DFT results

- MgVO₃ [Cmcm], (010) surface, outermost layer O, subsurface MgV, from the bulk band edges: DFT (r2SCAN) surface electron affinity 3.70 eV
- Cs₃CoBr₅ [I4/mcm], (110) surface, outermost layer Cs, subsurface 2 Br, from the bulk band edges: r²SCAN+U+rVV10 surface electron affinity 2.76 eV
- Ba₈Hf₃Sb₄O₂₄ [I4/mmm], (112) surface, outermost layer half a layer of Sb, subsurface Ba₄O₁₂, from the bulk band edges: DFT (r2SCAN) surface electron affinity 1.05 eV
- Y₂CS [R-3m], (10-11) surface, outermost layer half a layer of S, subsurface Y, from the bulk band edges: hybrid DFT (HSE06) surface electron affinity 3.82 eV
- Ta2O5 [Pmma], (211) surface, ending in half a plane of O over half a plane of O, half a plane of O and O, from the bulk band edges: DFT (r2SCAN) surface electron affinity 6.13 eV; vs experiment: Ta2O5 (phase not stated): surface electron affinity 3.3 eV
- rutile-type palladium difluoride [P4₂/mnm], (102) surface, outermost layer F, subsurface Pd, from the bulk band edges: DFT (r2SCAN) surface electron affinity 5.34 eV
- NiInGaF₆ [P312], (0001) surface, outermost layer half a layer of In, subsurface 3 F, from the bulk band edges: r²SCAN+U surface electron affinity 2.69 eV
- Sb₄(P₂Se₆)₃ [P2₁/c], (100) surface, outermost layer Se (out of 3 Se), subsurface Sb, P, Se, 2 Se (out of 3 Se) and Se, from the bulk band edges: r²SCAN+rVV10 surface electron affinity 3.95 eV
- ordered Cd₀.₈Hg₀.₂Se [I-4m2], (100) surface, slab thickness = 8.6 Å: hybrid DFT (HSE06) surface electron affinity 4.22 eV
- CsB₅O₈ (caesium pentaborate) [P2₁/c], (011) surface, outermost layer B, subsurface O, from the bulk band edges: hybrid DFT (HSE06) surface electron affinity 0.84 eV
- CaTaO₂N (calcium tantalum oxynitride) [Pmc2₁], (100) surface, outermost layer half a layer of CaO, subsurface O, from the bulk band edges: DFT (r2SCAN) surface electron affinity 2.50 eV
- LiPdGaF₆ [P-31c], (10-10) surface, outermost layer LiF₂ (out of LiGaF₄), subsurface GaF₂ (out of LiGaF₄) and Pd₂F₄, from the bulk band edges: DFT (r2SCAN) surface electron affinity 5.50 eV